Task: estimate the r2SCAN result for Mg$_2$Ti$_3$Pd$_{23}$ in R$\bar{3}$m, No. 166.
Answer: unit cell volume (hexagonal axes) 1253 Å³, number of formula units Z 3 and volume per atom 14.92 Å³

Task: estimate the SG4 result for Y$_2$InC in R$\bar{3}$m, No. 166.
Answer: unit cell volume (hexagonal axes, 12 atoms) 264.9 Å³

Task: estimate the PBE result for Rh$_2$Ge in Pnma, No. 62.
Answer: unit cell volume (Z = 4) 171.0 Å³

Q: What does EAM (force field) give for NiAu$_6$ in R$\bar{3}$m, No. 166?
A: The unit cell volume (hexagonal axes) is 344.4 Å³ and the number of formula units Z is 3.